| Formula | Symmetry | Method | Result |
|---|---|---|---|
| Al2Au2Mg | P-3m1, trigonal | r2SCAN | total spin moment 0.00 μB/formula unit |
| MnRu2V | P4/mmm, tetragonal | r2SCAN | magnetic moment 0.00 μB/formula unit |